Computed values

the study of doping limits (r2SCAN+rVV10, against HSE06's band edges) run on SnCdCu2SeS3 (space group Cm, monoclinic) finished: n-type doping limit below the CBM = 0.222 eV, p-type Fermi-level pinning energy above the valence-band maximum = 0.19 eV
the study of doping limits (r2SCAN, against HSE06's band edges) run on AlCd2AgO4 (space group I-42m, tetragonal) finished: n-type doping limit below the CBM = -0.61 eV, p-type Fermi-level pinning energy above the valence-band maximum = 1.47 eV, lower of the n-type and p-type doping limits = -0.61 eV
the study of doping limits (r2SCAN+rVV10, against HSE06's band edges) run on β-Ga2Se3 finished: n-type doping limit below the CBM = 0.084 eV, p-type Fermi-level pinning energy above the valence-band maximum = -0.08 eV
the study of doping limits (r2SCAN, against HSE06's band edges) run on Li3SbS4 (space group Pmn2_1, orthorhombic) finished: n-type doping limit below the CBM = 0.35 eV, p-type Fermi-level pinning energy above the valence-band maximum = 1.05 eV